Simulation summary

At the r²SCAN level, RbEr(SeO3)Cl2 in P21/c shows an average second-order on-site IFC of Rb atoms of 23 N/m, an average second-order on-site IFC of Er atoms of 220 N/m, an average second-order on-site IFC of Se atoms of 565 N/m, an average second-order on-site IFC of Cl atoms of 50 N/m and an average second-order on-site IFC of O atoms of 245 N/m.
According to r²SCAN, orthorhombic CaGa in Cmcm has an average second-order on-site IFC of Ca atoms of 58 N/m and an average second-order on-site IFC of Ga atoms of 66 N/m.
At the r²SCAN level, cubic MnFe$_{15}$ in Pm$\bar{3}$m shows an average second-order on-site IFC of Mn atoms of 143 N/m and an average second-order on-site IFC of Fe atoms of 171 N/m.
According to r²SCAN, orthorhombic La$_{2}$Ni$_{2}$Zn in Immm has an average second-order on-site IFC of La atoms of 65 N/m, an average second-order on-site IFC of Ni atoms of 42 N/m and an average second-order on-site IFC of Zn atoms of 76 N/m.
According to r²SCAN, rhombohedral CuMnTeS in R3m has an average second-order on-site IFC of Cu atoms of 87 N/m, an average second-order on-site IFC of Mn atoms of 101 N/m, an average second-order on-site IFC of Te atoms of 111 N/m and an average second-order on-site IFC of S atoms of 127 N/m.
According to r²SCAN+rVV10, Cu2WTe4 in P-42m has an average second-order on-site IFC of Cu atoms of 94 N/m, an average second-order on-site IFC of W atoms of 340 N/m and an average second-order on-site IFC of Te atoms of 135 N/m.
According to r²SCAN, monoclinic La$_{3}$Re$_{2}$O$_{10}$ in C2/m has an average second-order on-site IFC of La atoms of 159 N/m, an average second-order on-site IFC of Re atoms of 709 N/m and an average second-order on-site IFC of O atoms of 201 N/m.
According to r²SCAN, Heusler ScPd$_{2}$Al in Fm$\bar{3}$m has an average second-order on-site IFC of Sc atoms of 140 N/m, an average second-order on-site IFC of Pd atoms of 66 N/m and an average second-order on-site IFC of Al atoms of 88 N/m.
At the r²SCAN+U level, β-chromium oxide hydroxide in Pmn2$_{1}$ shows an average second-order on-site IFC of Cr atoms of 371 N/m, an average second-order on-site IFC of O atoms of 304 N/m and an average second-order on-site IFC of H atoms of 172 N/m.
According to r²SCAN+rVV10, CdIn4As4Se in R3m has an average second-order on-site IFC of Cd atoms of 85 N/m, an average second-order on-site IFC of In atoms of 134 N/m, an average second-order on-site IFC of As atoms of 151 N/m and an average second-order on-site IFC of Se atoms of 112 N/m.
At the r²SCAN+rVV10 level, rhombohedral Cs$_{2}$Rb$_{2}$ZnBi$_{2}$ in R$\bar{3}$m shows an average second-order on-site IFC of Cs atoms of 20 N/m, an average second-order on-site IFC of Rb atoms of 17 N/m, an average second-order on-site IFC of Zn atoms of 87 N/m and an average second-order on-site IFC of Bi atoms of 63 N/m.
According to r²SCAN, Nd3NiGaS7 in P63 has an average second-order on-site IFC of Nd atoms of 123 N/m, an average second-order on-site IFC of Ni atoms of 80 N/m, an average second-order on-site IFC of Ga atoms of 195 N/m and an average second-order on-site IFC of S atoms of 118 N/m.
According to r²SCAN, LaMgSi2 in I41/amd has an average second-order on-site IFC of La atoms of 106 N/m, an average second-order on-site IFC of Mg atoms of 74 N/m and an average second-order on-site IFC of Si atoms of 128 N/m.
At the r²SCAN+U level, tetragonal Rb$_{2}$NiO$_{2}$ in I4/mmm shows an average second-order on-site IFC of Rb atoms of 38 N/m, an average second-order on-site IFC of Ni atoms of 331 N/m and an average second-order on-site IFC of O atoms of 178 N/m.
According to r²SCAN, orthorhombic ZnInRhO$_{4}$ in Imma has an average second-order on-site IFC of Zn atoms of 138 N/m, an average second-order on-site IFC of In atoms of 305 N/m, an average second-order on-site IFC of Rh atoms of 487 N/m and an average second-order on-site IFC of O atoms of 214 N/m.
According to r²SCAN, cubic BaSr$_{3}$F$_{8}$ in Pm$\bar{3}$m has an average second-order on-site IFC of Ba atoms of 143 N/m, an average second-order on-site IFC of Sr atoms of 122 N/m and an average second-order on-site IFC of F atoms of 69 N/m.
At the r²SCAN level, rhombohedral Mg$_{3}$Si$_{9}$B$_{36}$C in R3m shows an average second-order on-site IFC of Mg atoms of 31 N/m, an average second-order on-site IFC of Si atoms of 284 N/m, an average second-order on-site IFC of B atoms of 339 N/m and an average second-order on-site IFC of C atoms of 483 N/m.
At the r²SCAN level, Ca3GaN3 in Cmcm shows an average second-order on-site IFC of Ca atoms of 125 N/m, an average second-order on-site IFC of Ga atoms of 260 N/m and an average second-order on-site IFC of N atoms of 164 N/m.
At the r²SCAN level, rhombohedral K$_{2}$Zr(BO$_{3}$)$_{2}$ in R$\bar{3}$m shows an average second-order on-site IFC of K atoms of 51 N/m, an average second-order on-site IFC of Zr atoms of 388 N/m, an average second-order on-site IFC of B atoms of 604 N/m and an average second-order on-site IFC of O atoms of 313 N/m.
According to r²SCAN, trigonal Sr$_{2}$ZnMnO$_{2}$S$_{2}$ in P3m1 has an average second-order on-site IFC of Sr atoms of 119 N/m, an average second-order on-site IFC of Zn atoms of 125 N/m, an average second-order on-site IFC of Mn atoms of 140 N/m, an average second-order on-site IFC of O atoms of 156 N/m and an average second-order on-site IFC of S atoms of 104 N/m.
At the r²SCAN+rVV10 level, tetragonal MgSn$_{3}$Te$_{4}$ in P4/mmm shows an average second-order on-site IFC of Mg atoms of 29 N/m, an average second-order on-site IFC of Sn atoms of 45 N/m and an average second-order on-site IFC of Te atoms of 57 N/m.
According to r²SCAN+U, Sr3YFeO6 in R-3c has an average second-order on-site IFC of Sr atoms of 119 N/m, an average second-order on-site IFC of Y atoms of 283 N/m, an average second-order on-site IFC of Fe atoms of 238 N/m and an average second-order on-site IFC of O atoms of 135 N/m.
At the r²SCAN level, rhombohedral CuGeAsS in R3m shows an average second-order on-site IFC of Cu atoms of 71 N/m, an average second-order on-site IFC of Ge atoms of 200 N/m, an average second-order on-site IFC of As atoms of 168 N/m and an average second-order on-site IFC of S atoms of 154 N/m.
According to r²SCAN, orthorhombic calcium oxalate in Pmna has an average second-order on-site IFC of Ca atoms of 145 N/m, an average second-order on-site IFC of C atoms of 879 N/m and an average second-order on-site IFC of O atoms of 428 N/m.
According to r²SCAN+rVV10, BaSr4Te5 in I4/mmm has an average second-order on-site IFC of Ba atoms of 79 N/m, an average second-order on-site IFC of Sr atoms of 57 N/m and an average second-order on-site IFC of Te atoms of 64 N/m.
According to r²SCAN+rVV10, tetragonal Ga$_{4}$GeSb$_{2}$Te in I$\bar{4}$2m has an average second-order on-site IFC of Ga atoms of 127 N/m, an average second-order on-site IFC of Ge atoms of 173 N/m, an average second-order on-site IFC of Sb atoms of 158 N/m and an average second-order on-site IFC of Te atoms of 108 N/m.
At the r²SCAN level, monoclinic Ca$_{2}$P$_{2}$S$_{6}$ in P2$_{1}$/c shows an average second-order on-site IFC of Ca atoms of 56 N/m, an average second-order on-site IFC of P atoms of 398 N/m and an average second-order on-site IFC of S atoms of 149 N/m.
According to r²SCAN, rhombohedral NaBa$_{3}$PdO$_{6}$ in R$\bar{3}$c has an average second-order on-site IFC of Na atoms of 60 N/m, an average second-order on-site IFC of Ba atoms of 98 N/m, an average second-order on-site IFC of Pd atoms of 530 N/m and an average second-order on-site IFC of O atoms of 121 N/m.
At the r²SCAN+rVV10 level, hexagonal germanium monosulfide in P6$_{3}$mc shows an average second-order on-site IFC of Ge atoms of 116 N/m and an average second-order on-site IFC of S atoms of 121 N/m.
According to r²SCAN+rVV10, kesterite Ag$_{2}$ZnSnTe$_{4}$ has an average second-order on-site IFC of Ag atoms of 52 N/m, an average second-order on-site IFC of Zn atoms of 83 N/m, an average second-order on-site IFC of Sn atoms of 145 N/m and an average second-order on-site IFC of Te atoms of 111 N/m.
According to r²SCAN, tetragonal iron thiogallate in I$\bar{4}$2m has an average second-order on-site IFC of Fe atoms of 138 N/m, an average second-order on-site IFC of Ga atoms of 178 N/m and an average second-order on-site IFC of S atoms of 151 N/m.
According to r²SCAN, cubic MgAg$_{2}$Zn in Fm$\bar{3}$m has an average second-order on-site IFC of Mg atoms of 79 N/m, an average second-order on-site IFC of Ag atoms of 62 N/m and an average second-order on-site IFC of Zn atoms of 60 N/m.